Simulation summary

Ba6Y2W3O18 (R-3m)
functional: r²SCAN
energy above the ground-state hull: 0.0 meV/atom
E_coh: 6.43 eV/atom
mass density: 7.11 g/cc
formation enthalpy with spin-orbit coupling: -3.127 eV/atom

Fe2 Ge1 Si1 Y1 (I4mm)
functional: r²SCAN+SOC
magnetization due to electron spin: 0.75 T

CsGd2Ag3Te5 (Cmcm)
functional: r²SCAN+rVV10
avg. spin mag. moment per Gd (own + induced): 7 μB

Cu1 Sn1 Te3 Y1 (Pnma)
functional: r²SCAN+rVV10 shifted to the HSE06 gap
long-wavelength refractive index: 3.70
high-frequency dielectric constant ε∞: 13.7
589 nm refractive index: 5.12
double refraction at long wavelengths: 0.128
birefringence value (Δn) at λ = 589 nm: 0.144
direct absorption onset at α = 1 μm⁻¹: 1.81 eV

KY2Ti2O5S2 (P4/mmm)
functional: r²SCAN
saturation magnetisation μ_0M_s: 0.057 T
spin polarization ratio at the Fermi level: 100 %

Ge1 Mg2 Sc1 (P4/mmm)
functional: r²SCAN
g(EF): 0.34 per eV per atom

Ir1 La2 Mg1 O6 (R-3)
functional: PBEsol+U
high-frequency dielectric constant ε∞: 7.18
ε_ionic: 17.0
refractive index (RI): 2.68
double refraction: 0.288
reflectance in the transparent region below the gap: 0.208
electronic polarizability: 19.6 Å³ per formula unit

C1 Ge1 Ti1 V1 (P63mc)
functional: r²SCAN+SOC
orbital magnetic moment of vanadium with spins along c: -0.002 μB
orbital magnetic moment of vanadium with spins along the a axis: -0.006 μB

Mg1 Sc4 Zn3 (P4/mmm)
functional: r²SCAN
remark: metallic, and in good metals electrons carry most of the heat
B/G ratio: 1.65
longitudinal sound velocity: 5.46 km s⁻¹
S-wave velocity VS: 3.16 km s⁻¹
Debye sound velocity vD: 3.51 km s⁻¹
Debye temp.: 386 K
κ_min: 0.90 W/m·K

Ca1 O3 Te1 (P21), at 300 kelvin
functional: r²SCAN
grain-interior phonon thermal conductivity parallel to a at 100 nm grain size: 0.58 W/m·K
intragrain lattice thermal conductivity along b for a grain size of 100 nm: 1.1 W/m·K
lattice thermal conductivity κL of an individual 100 nm crystallite along the c axis: 1.0 W/m·K

C18H28Br2 (P-1)
functional: r²SCAN+rVV10
E(VB) − E(VB−1): 0.48 eV

Ba2 Cd1 O6 Se1 (Fm-3m)
functional: rev-vdW-DF2
mean atomic volume: 13.8 Å^3/atom

Ac1 F8 Pd2 (Immm)
functional: r²SCAN
electron occupation of the 2p subshell per fluorine atom: 5.5
occupied F 2p band center relative to the Fermi level: -4.08 eV

C12H24N2O6S2V (P1)
functional: r²SCAN+rVV10
local magnetic moment on V: 0.69 μB

Au1 Ba2 Pt2 (Immm)
functional: r²SCAN with the coupling to phonons
Sommerfeld constant γ from r2SCAN: 5.07 mJ/(mol K²)

Hf2ZrCoCu2Al3 (Amm2), (010) surface, 22.3 Å film
functional: HSE12s
DOS within ~0.2 eV of EF: 0.527 states/eV per atom